First-principles data

| formula | space group | theory | volume of the conventional unit cell (24 atoms) [Å³] |
|---|---|---|---|
| GdMoB4 (gadolinium molybdenum boride) | Pbam | r2SCAN | 257.5 |